Simulation summary

| Compound | Space group | Theory | Result |
|---|---|---|---|
| SrAl2TiO6 | P4/mmm | GGA-PBEsol | cell volume V 97.78 Å³; number of atoms in the cell 10 |
| Ti4Co2O | Fd-3m | r2SCAN meta-GGA | unit cell volume 1415 Å³; number of atoms in the cell 112; volume per atom 12.63 Å³ |